Task: estimate the r²SCAN result for the (110) facet of Na₂CuAs (space group Cmcm, No. 63) (Na-terminated, with As beneath).
Answer: γ_surf 0.49 J/m2

Q: What does r2SCAN+U give for ZnCo₂SbO₆ (space group P1, No. 1)?
A: The mean Zn Bader volume is 9.2 Å3, the mean Co Bader volume is 8.6 Å3, the mean Sb Bader volume is 9.1 Å3 and the mean O Bader volume is 11.8 Å3.

Q: What does r²SCAN give for the (100) surface of Zn4Se3S (space group P-43m)?
A: The γ_surf is 0.63 J/m2.

Task: estimate the HSE result for SrGeTeO₆ (space group P312, No. 149) (keeping the SrSnTeO₆ lattice).
Answer: calculated VBM–CBM gap 4.01 eV